First-principles data

CdHg<sub>2</sub>Te<sub>3</sub> [F222], gallium substituting for mercury (Ga<sub>Hg</sub>), 1-in-10 replacement / DFT-PBEsol / lattice constant a: 3.153 Å / lattice constant b: 8.176 Å / lattice constant c: 24.75 Å / mean distance from the doped site to its 6 nearest neighbours: 3.021 Å / change in volume per atom: -0.208 %
SrLa<sub>2</sub>ZrO<sub>6</sub> [R3], absolute temperature 600 K / DFT-r2SCAN / lattice thermal conductivity: 2.5 W/(m K) / isotopically pure lattice thermal conductivity: 2.5 W/(m K) / lattice thermal conductivity in 100 nm grains: 1.9 W/(m K) / lattice thermal diffusivity: 1.0 mm²/s / isochoric heat capacity: 2.47 MJ/(m³ K) / heat capacity weighted anharmonic linewidth percent of frequency: 6.4
TlDyTe<sub>2</sub> [R-3m] / r²SCAN+rVV10 / shear modulus: 22.4 GPa / Young's modulus: 55.7 GPa / Poisson ratio: 0.25 / density: 7.62 g/cm³ / hydrostatic bulk modulus: 36.6 GPa / universal anisotropy index: 1.4 [observed: density = 7.39 g/cm³ (α-NaFeO2 type, X-ray density)]
cesium hexachloroselenate (Cs<sub>2</sub>SeCl<sub>6</sub>) [Fm-3m] / r²SCAN+rVV10 shifted to the HSE06 gap / onset of direct absorption at 10 per μm: 3.56 eV / direct absorption at 589 nm: 0.00 per μm / efficiency of an ideal solar cell 0.5 μm thick by direct absorption: 1.2 %